W2As3 [C2/m], (100) surface
functional: r2SCAN meta-GGA
H adsorption energy (r2SCAN): 0.00 eV

(0001) Co$_2$La$_2$Te surface [P6$_3$/mmc, #194]
functional: r2SCAN meta-GGA
H adsorption energy (r2SCAN): -0.63 eV
energy of adsorption of CH$_3$ (r²SCAN meta-GGA): 0.12 eV
ΔE(H*) − ΔE(CH$_3$*) computed with r2SCAN: -0.75 eV